DFT results

rhombohedral Ag6 As1 S6 Sb1 (No. 146), electron carriers | HSE06 + SOC | Seebeck coefficient S at T = 900 K and doping concentration 1e+18 cm⁻³ -649 μV K⁻¹ | Seebeck coefficient S at T = 900 K and doping concentration 1e+19 cm⁻³ -452 μV K⁻¹ | Seebeck coefficient S at T = 900 K and doping concentration 1e+20 cm⁻³ -261 μV K⁻¹ | Seebeck coefficient S at T = 900 K and doping concentration 1e+21 cm⁻³ -103 μV K⁻¹